Simulation summary

Formula & Space group & Case & lab value & Theory & Computed energy band gap [eV] \\
\hline
C$_{9}$H$_{8}$CuN$_{4}$O$_{3}$ & No. 2 & - & - & HSE06 & 3.3 \\
AgCuZnSnS$_{4}$ & No. 121 & random alloy & undoped AgCuZnSnS4 (phase not stated): band gap = 1.4 eV & HSE06 & 1.1 \\